According to MACE-MPA-0 (machine-learned potential), YSc2In3S6 (C2/m) has a volume of the conventional unit cell of 578.8 Å³, a number of atoms in the cell of 24 and a volume per atom of 24.12 Å³.
At the GGA-PBEsol level, orthorhombic PdLi<sub>2</sub>Au<sub>4</sub> (Immm, #71) shows a volume of the conventional unit cell of 217.6 Å³ and a number of atoms in the cell of 14.